First-principles data

crystal	symmetry	functional	cell volume per atom [A^3/atom]
monoclinic ZrTi3SSe7	Cm	r2SCAN+rVV10	22.7
triclinic NaAgCuF5	P-1	r2SCAN+U	13.2